Computed values

compound  space group  theory  result
trigonal AsAlN2  P3m1  DFT (r2SCAN)  volume of the conventional unit cell 114.4 Å³; number of formula units Z 2
monoclinic Hg4Zn2Se3Te2S  Cm  DFT (r2SCAN)  conventional cell volume 1368 Å³; number of formula units Z 4
MgHfAs2  C2/m  DFT-LDA  unit cell volume (8 atoms) 157.8 Å³; volume per atom 19.72 Å³
BaCo2O4  C2  r2SCAN+U  unit cell volume (Z = 4) 438.2 Å³; volume per atom 15.65 Å³
tetragonal CaO2  I4/mmm  r2SCAN+rVV10  cell volume 70.68 Å³; number of atoms in the cell 6
cubic LaAu2Bi  Fm-3m  r2SCAN+rVV10  unit cell volume (Z = 4) 389.6 Å³
monoclinic Gd5As2O10Cl  C2/m  DFT (r2SCAN)  unit cell volume 539.3 Å³; number of formula units Z 2; volume per atom 14.98 Å³
monoclinic NiSbBO5  C2/c  r2SCAN+U  volume of the unit cell 319.0 Å³; number of formula units Z 4
Zn2Sn2AsBi2Sb  P1  DFT (PBEsol)  unit cell volume 246.4 Å³; number of atoms in the cell 8
tetragonal CsMg4P2As  P4/mmm  PBEsol+D3(BJ)  unit-cell volume 191.3 Å³; number of formula units Z 1
ScCu4Al  F-43m  DFT-LDA  cell volume V (24 atoms) 313.4 Å³; volume per atom 13.06 Å³
tetragonal VTl2F4  I4/mmm  DFT (r2SCAN)  conventional cell volume (14 atoms) 239.1 Å³